Calculated properties

PET-OMAD-S (machine-learned potential) gives NbWCuAl3 (R3m, #160) a shear modulus (Hill average) of 100.2 GPa, a Young's modulus (Hill average) of 249.8 GPa, an elastic constant C11 of 290.4 GPa, an elastic constant C12 of 91.14 GPa, an elastic constant C13 of 94.05 GPa and an elastic constant C33 of 345.5 GPa. PET-OMat-S (machine-learned potential) predicts that Ba2Pd2SiGe5 (Amm2, #38) has a shear modulus (Hill average) of 32.52 GPa, a Young's modulus (Hill average) of 83.81 GPa, a highest zone-centre vibration of the computed cell of 254.4 cm⁻¹, an energy of mixing from BaPdSi3 and BaPdGe3 in the I4mm structure of 5.834 meV/atom, a Poisson's ratio (Hill average) of 0.289 and a longitudinal speed of sound in a polycrystal of 4.062 km/s.